First-principles data

* Sc4Mg5Zr (space group P4/mmm): r²SCAN width of hyperbolic range 0.00 eV, mean interband ε2 from 800 to 2500 nm 25
* Ca2Y2Zn3 (space group R-3m): r²SCAN width of hyperbolic range 0.00 eV, mean interband ε2 from 800 to 2500 nm 35
* orthorhombic Mg6Ag5In (space group Immm, orthorhombic): r²SCAN width of hyperbolic range 0.00 eV, mean interband ε2 from 800 to 2500 nm 33
* hexagonal ZrAu2Zn3 (space group P6/mmm, hexagonal): r²SCAN width of hyperbolic range 0.00 eV, mean interband ε2 from 800 to 2500 nm 37
* tetragonal ZrCo2SiB (space group I4mm, tetragonal): r²SCAN width of hyperbolic range 0.00 eV, mean interband ε2 from 800 to 2500 nm 31
* monoclinic Zn2Al3 (space group C2/m, monoclinic): r²SCAN width of hyperbolic range 0.00 eV, mean interband ε2 from 800 to 2500 nm 92
* monoclinic Pd8GaSi2 (space group C2/m, monoclinic): r²SCAN width of hyperbolic range 0.00 eV, mean interband ε2 from 800 to 2500 nm 29
* tetragonal Ba2Pt4Bi3Sb (space group P-4m2, tetragonal): r2SCAN+rVV10 width of hyperbolic range 0.00 eV, mean interband ε2 from 800 to 2500 nm 26